r2SCAN predicts that Ac2MgMnS6 in P21/c, no. 14 has a magnetic moment per formula unit of 3.0 μB.
LDA+U predicts that β-Mn2V2O7 in C2/m (remark: not the ground state) has a magnetic moment per formula unit of 10.00 μB.
r2SCAN gives ZnPtO2 in P42/m, no. 84 a magnetic moment per formula unit of 0.00 μB.
r²SCAN+U gives NiHPO4·H2O in Cmc21, no. 36 a magnetic moment per formula unit of 0.00 μB.
r2SCAN gives Cr2FeB2 in Cmmm, no. 65 a magnetic moment per formula unit of 0.00 μB.
r²SCAN+rVV10 predicts that Tl3LaNp2S6 in C2/m, no. 12 has a magnetic moment per formula unit of 0.00 μB.
rVV10 gives Pt2B in P63/mmc a magnetic moment per formula unit of 0.00 μB.
MVS gives FePtF6 in R-3, no. 148 a magnetic moment per formula unit of 4.0 μB.